Computed values

Formula; Symmetry; Case; Method; Remark; (4+/3+) CTL above the VBM [eV]; (4+/3+) CTL below the CBM [eV]; (3+/2+) CTL above the VBM [eV]; (3+/2+) CTL below the CBM [eV]; (2+/+) CTL above the VBM [eV]; (2+/+) CTL below the CBM [eV]
orthorhombic ZrSnS3; Pnma; Zr interstitial; r2SCAN+rVV10 with HSE06 band edges; further charges may be stable; 0.66; 0.86; 0.92; 0.61; 1.28; 0.25